DFT results

Compound & Space group & Functional & Result \\
\hline
MgScIrPb & F$\bar{4}$3m, no. 216 & GGA-PBEsol & cell volume 291.0 Å³; number of atoms in the cell 16 \\
C$_{4}$H$_{6}$N$_{6}$O$_{3}$ & C2/c, no. 15 & HSE06+D3 & cell volume 733.9 Å³; number of atoms in the cell 76; volume per atom 9.656 Å³ \\
Ba$_{5}$Ca & P4/mmm, no. 123 & HSE & cell volume (Z = 1) 379.0 Å³ \\
InTaF$_{3}$ & P1, no. 1 & r²SCAN & cell volume 1399 Å³; number of atoms in the cell 80 \\